compound, symmetry, theory, volume [Å³/atom]
Cu3PtTe2I3, P-3m1, r²SCAN+rVV10, 26.9